{"formula": "ScTa5C4", "sg": "C2/m", "xc": "DFT-r2SCAN", "ε2 at 3 eV excluding the intraband (Drude) term": 13, "ε2 at 5 eV excluding the intraband (Drude) term": 11}
{"formula": "RuRh4", "sg": "#87", "xc": "DFT-r2SCAN", "ε2 at 3 eV excluding the intraband (Drude) term": 18, "ε2 at 5 eV excluding the intraband (Drude) term": 3.9}
{"formula": "HfNb", "sg": "#74", "xc": "DFT-r2SCAN", "ε2 at 3 eV excluding the intraband (Drude) term": 17, "ε2 at 5 eV excluding the intraband (Drude) term": 12}
{"formula": "nickeline (NiAs)", "sg": "P63/mmc", "xc": "DFT-r2SCAN", "ε2 at 3 eV excluding the intraband (Drude) term": 7.0, "ε2 at 5 eV excluding the intraband (Drude) term": 9.2}
{"formula": "Hf6TaIn5", "sg": "Cmmm", "xc": "DFT-r2SCAN", "ε2 at 0.5 eV excluding the intraband (Drude) term": 82, "ε2 at 0.75 eV excluding the intraband (Drude) term": 50, "ε2 at 1 eV excluding the intraband (Drude) term": 36, "ε2 at 1.25 eV excluding the intraband (Drude) term": 29, "ε2 at 1.5 eV excluding the intraband (Drude) term": 22, "ε2 at 2 eV excluding the intraband (Drude) term": 20}
{"formula": "LaMg2InGe", "sg": "#107", "xc": "DFT-r2SCAN", "ε2 at 0.5 eV excluding the intraband (Drude) term": 74, "ε2 at 0.75 eV excluding the intraband (Drude) term": 42, "ε2 at 1 eV excluding the intraband (Drude) term": 23, "ε2 at 1.25 eV excluding the intraband (Drude) term": 19, "ε2 at 1.5 eV excluding the intraband (Drude) term": 21, "ε2 at 2 eV excluding the intraband (Drude) term": 19}
{"formula": "Sc2PtSn2", "sg": "#12", "xc": "DFT-r2SCAN", "ε2 at 3 eV excluding the intraband (Drude) term": 14, "ε2 at 5 eV excluding the intraband (Drude) term": 9.5}
{"formula": "Y2AuGa3", "sg": "#156", "xc": "DFT-r2SCAN", "ε2 at 3 eV excluding the intraband (Drude) term": 15, "ε2 at 5 eV excluding the intraband (Drude) term": 8.7}
{"formula": "Ca2Os2I", "sg": "#194", "xc": "r2SCAN+rVV10", "ε2 at 0.5 eV excluding the intraband (Drude) term": 16, "ε2 at 0.75 eV excluding the intraband (Drude) term": 12, "ε2 at 1 eV excluding the intraband (Drude) term": 21, "ε2 at 1.25 eV excluding the intraband (Drude) term": 17, "ε2 at 1.5 eV excluding the intraband (Drude) term": 7.7, "ε2 at 2 eV excluding the intraband (Drude) term": 5.5}
{"formula": "Sr6IrAu", "sg": "#12", "xc": "r2SCAN+rVV10", "ε2 at 3 eV excluding the intraband (Drude) term": 4.0, "ε2 at 5 eV excluding the intraband (Drude) term": 2.1}
{"formula": "Ca4AuBiO", "sg": "#107", "xc": "r2SCAN+rVV10", "ε2 at 3 eV excluding the intraband (Drude) term": 8.0, "ε2 at 5 eV excluding the intraband (Drude) term": 7.4}
{"formula": "Ba2PdZn6Ga", "sg": "R-3m", "xc": "DFT-r2SCAN", "ε2 at 0.5 eV excluding the intraband (Drude) term": 83, "ε2 at 0.75 eV excluding the intraband (Drude) term": 51, "ε2 at 1 eV excluding the intraband (Drude) term": 31, "ε2 at 1.25 eV excluding the intraband (Drude) term": 30, "ε2 at 1.5 eV excluding the intraband (Drude) term": 30, "ε2 at 2 eV excluding the intraband (Drude) term": 16}